- L12 Cu₃Au: r2SCAN D(E_F) 0.26 per eV per atom
- Hf4RhCu (space group P4/mmm): r2SCAN D(E_F) 0.55 per eV per atom
- TiTaSnC (space group P6̄m2): r2SCAN D(E_F) 0.55 per eV per atom
- Mo3Mn3Si2 (space group R32): r2SCAN D(E_F) 0.56 per eV per atom
- Ni6CuZn (space group P-6m2): r2SCAN D(E_F) 0.71 per eV per atom
- MgAgAu₆ (space group P6̄m2): r2SCAN D(E_F) 0.32 per eV per atom
- CaAu₁₁Ge (space group C2/m): r2SCAN D(E_F) 0.29 per eV per atom
- CuAuIn (space group Imma): r2SCAN D(E_F) 0.29 per eV per atom
- Ca₆Au₂NS (space group P2₁/c): r²SCAN+rVV10 D(E_F) 0.63 per eV per atom
- Ca4Ga3Al (space group Pmm2): r2SCAN D(E_F) 0.45 per eV per atom
- La₂PtCu₃Ga₄ (space group P4̄m2): r2SCAN D(E_F) 0.60 per eV per atom
- UCr₅P₃ (space group P2₁/m): r2SCAN D(E_F) 0.46 per eV per atom